DFT results

With B3PW91, we obtain for PbSnSSe (space group R3m) (-3% biaxial strain in the (0001) plane, other dimensions held) a theoretical lowest direct band-gap energy E_dir of 0.453 eV.
Calculations on Rb₃Bi₂As (space group C2/c, monoclinic) with r2SCAN+rVV10 yield a maximum ρλ over the transport axes of 381 ×10⁻¹⁶ Ω m².
With r2SCAN meta-GGA, we obtain for MnFeCoGa (space group Pmmm) an interband part of Im ε(ω) at a photon energy of 3 eV of 13 and an interband part of Im ε(ω) at a photon energy of 5 eV of 8.2.
Calculations on holes in Ta2O5 (space group Cm) with r2SCAN + spin-orbit coupling yield a Seebeck coefficient S at T = 900 K and doping concentration 1e+18 cm⁻³ of 841 μV/K, a Seebeck coefficient S at T = 900 K and doping concentration 1e+19 cm⁻³ of 642 μV/K, a Seebeck coefficient S at T = 900 K and doping concentration 1e+20 cm⁻³ of 444 μV/K and a Seebeck coefficient S at T = 900 K and doping concentration 1e+21 cm⁻³ of 248 μV/K.
Calculations on In₂Te₂Se (space group I4₁md, tetragonal) with r2SCAN + spin-orbit coupling yield an intrinsic σ/τ at 900 K of 0.0012 ×10¹⁸ per Ω m s.
With r2SCAN with HSE06 band edges, we obtain for vanadium on the Cu site in La₃CuSiS₇ (space group P6₃, hexagonal) (in the growth environment that most promotes this defect) (remark: further charges may be stable) a formation energy for EF in the middle of the band gap of 0.49 eV.
Calculations on cubic cadmium sulfide (110) with a barium sulfide (100) overlayer with r2SCAN+rVV10 with HSE06 band edges yield a valence band discontinuity ΔEv (positive if higher in BaS) of -0.20 eV and a conduction band discontinuity ΔEc (positive if higher in BaS) of 0.76 eV.
Calculations on Sr₃Zn₄Ga₂ (space group C2/m, monoclinic) with r2SCAN meta-GGA yield a C46 of 9.4 GPa.
Calculations on P63cm GdInO3(10-10) on R-3m Ca2AsI(10-14) with r2SCAN+rVV10 yield a work of interfacial separation of 1.50 J/m², a shortest film–substrate distance of 2.23 angstrom and a dipole potential step across the interface of -0.946 eV.
Calculations on Cu₄TeS₃ (space group Pmn2₁, orthorhombic) with r2SCAN meta-GGA yield a minimum copper–sulfur bond distance d_min of 2.23 angstrom and a minimum copper–tellurium bond distance d_min of 2.52 angstrom.
With r2SCAN meta-GGA, we obtain for TiPtCu (space group I4mm) a mean Bader atomic volume of titanium of 9.3 Å3, a mean Bader atomic volume of platinum of 20.7 Å3 and a mean Bader atomic volume of copper of 13.1 Å3.
With r2SCAN+rVV10, we obtain for yellow indium(I) chloride a bulk modulus of 20 GPa.